{"formula": "RaNi₂(AsO₄)₂", "sg": "#148", "xc": "r2SCAN+U", "m_e* in the ab plane [m_0]": 0.39, "electron effective mass along c [m_0]": 0.47}
{"formula": "VFe₄AlSi₂", "sg": "#166", "xc": "r²SCAN", "m_e* in the ab plane [m_0]": 3.7, "electron effective mass along c [m_0]": 3.7}